## Ac2CuOsO8 [P-1]
r²SCAN results
E_form: -2.11 eV atom⁻¹